crystal  space group  method  result
CaGeSe<sub>2</sub>  Pm  r²SCAN+rVV10  ΔE<sub>hull</sub> 37 meV per atom; cohesive energy 4.17 eV/atom; crystal density 4.49 g/cm^3
Fr<sub>2</sub>Pd<sub>3</sub>NpS<sub>6</sub>  Fmmm  r²SCAN+rVV10  ΔE<sub>hull</sub> 0.0 meV per atom; crystal density 6.20 g/cm^3; ΔE<sub>f</sub> with SOC -1.116 eV/atom
NiAu<sub>2</sub>(NH<sub>3</sub>)<sub>2</sub>(CN)<sub>4</sub>  C2/c  r²SCAN+rVV10  ΔE<sub>hull</sub> 177 meV per atom; cohesive energy 4.54 eV/atom; crystal density 3.89 g/cm^3; ΔE<sub>f</sub> with SOC -0.008 eV/atom
C<sub>12</sub>H<sub>12</sub>Br<sub>2</sub>MnN<sub>4</sub>O<sub>2</sub>  C2/c  r²SCAN+rVV10  ΔE<sub>hull</sub> 320 meV per atom; cohesive energy 4.76 eV/atom; crystal density 2.11 g/cm^3
Ra2CdB6O12  R-3  r2SCAN meta-GGA  ΔE<sub>hull</sub> 0.0 meV per atom; cohesive energy 6.26 eV/atom; crystal density 5.14 g/cm^3; ΔE<sub>f</sub> with SOC -2.676 eV/atom
LiNbIrIn  F-43m  r2SCAN meta-GGA  ΔE<sub>hull</sub> 0.0 meV per atom; cohesive energy 4.91 eV/atom; crystal density 10.65 g/cm^3; ΔE<sub>f</sub> with SOC -0.521 eV/atom
Ba<sub>3</sub>Sc<sub>2</sub>F<sub>12</sub>  P4/mbm  r2SCAN meta-GGA  ΔE<sub>hull</sub> 0.0 meV per atom; cohesive energy 5.73 eV/atom; crystal density 4.83 g/cm^3
C10H16  P-421c  r²SCAN+rVV10  ΔE<sub>hull</sub> 47 meV per atom; cohesive energy 4.55 eV/atom; crystal density 1.24 g/cm^3
Pa2OBr8  Immm  r²SCAN+rVV10  ΔE<sub>hull</sub> 78 meV per atom; cohesive energy 4.39 eV/atom; crystal density 4.55 g/cm^3; ΔE<sub>f</sub> with SOC -1.821 eV/atom
Ba3GeO  Pnma  r²SCAN+rVV10  ΔE<sub>hull</sub> 0.0 meV per atom; cohesive energy 4.28 eV/atom; crystal density 5.45 g/cm^3
K3AuS13  P2/c  r²SCAN+rVV10  ΔE<sub>hull</sub> 0.0 meV per atom; cohesive energy 3.22 eV/atom; crystal density 2.84 g/cm^3; ΔE<sub>f</sub> with SOC -0.479 eV/atom
CuAuSe<sub>4</sub>  P2<sub>1</sub>/m  r2SCAN meta-GGA  ΔE<sub>hull</sub> 0.0 meV per atom; cohesive energy 3.02 eV/atom; crystal density 7.06 g/cm^3; ΔE<sub>f</sub> with SOC -0.119 eV/atom
PbCo(SeO<sub>4</sub>)<sub>2</sub>  C2/m  r²SCAN+U  ΔE<sub>hull</sub> 16 meV per atom; crystal density 5.32 g/cm^3; ΔE<sub>f</sub> with SOC -1.032 eV/atom
C<sub>15</sub>H<sub>17</sub>N<sub>3</sub>O<sub>3</sub>S  P-1  r²SCAN+rVV10  ΔE<sub>hull</sub> 220 meV per atom; cohesive energy 4.82 eV/atom; crystal density 1.50 g/cm^3
CaCuHg2F8  P-1  r2SCAN meta-GGA  ΔE<sub>hull</sub> 37 meV per atom; cohesive energy 3.46 eV/atom; crystal density 6.69 g/cm^3; ΔE<sub>f</sub> with SOC -2.289 eV/atom
CsTlNiBr<sub>6</sub>  P312  r²SCAN+U+rVV10  ΔE<sub>hull</sub> 59 meV per atom; crystal density 4.42 g/cm^3; ΔE<sub>f</sub> with SOC -0.906 eV/atom